First-principles data

Q: What does r2SCAN+rVV10 give for C21H17ClFN3O2 (P1)?
A: The formation energy is -0.13 eV/atom.

Task: estimate the SCAN result for AuCl₆Cs₂Ir (Fm3̄m) (remark: doubtful: it includes the strain energy of another functional's geometry).
Answer: formation energy -1.22 eV/atom

Q: What does HSE06 give for AuMg₂N (R3m) (remark: doubtful: it includes the strain energy of another functional's geometry)?
A: The formation energy is -0.59 eV/atom.

Task: estimate the MS2 result for TlCr5Se8 (C2/m).
Answer: formation energy -0.74 eV/atom